First-principles data

[hybrid DFT (HSE06)] Cu2 Hf1 Te3 in Imm2: volume of the unit cell (12 atoms) = 350.3 Å³
[hybrid DFT (HSE06)] Al2PAs in P21/m: cell volume V (8 atoms) = 179.4 Å³, volume per atom = 22.43 Å³
[DFT (r2SCAN)] Ba1 Ni5 Si2 in Immm: unit cell volume (16 atoms) = 239.7 Å³, volume per atom = 14.98 Å³
[DFT (r2SCAN)] Ac2 O7 Te2 in Fd-3m: volume of the conventional unit cell = 1419 Å³, number of atoms in the cell = 88
[DFT (PBEsol)] 3R-silver aluminate: unit cell volume (hexagonal axes, 12 atoms) = 131.4 Å³, volume per atom = 10.95 Å³
[DFT (r2SCAN)] Sc2S3-type lutetium(III) selenide: unit cell volume = 2164 Å³, number of formula units Z = 16
[DFT (r2SCAN)] Cu1 Ru1 Y3 in Pmmn: volume of the unit cell (10 atoms) = 236.9 Å³
[DFT (r2SCAN)] Ni5Pt10CuZn3Al in Pm: unit-cell volume (20 atoms) = 270.8 Å³, volume per atom = 13.54 Å³
[DFT (r2SCAN)] SnGeSe2 in Cmc21: unit cell volume = 417.5 Å³, number of formula units Z = 4
[DFT (r2SCAN)] RbNa(N3)2 in I4/mcm: volume of the conventional unit cell = 578.6 Å³, number of formula units Z = 4
[r²SCAN+rVV10] P2O3 in R3m: unit-cell volume (hexagonal axes, Z = 3) = 248.2 Å³, volume per atom = 16.55 Å³
[DFT (r2SCAN)] A15 V3Ir in Pm-3n: conventional cell volume (8 atoms) = 107.6 Å³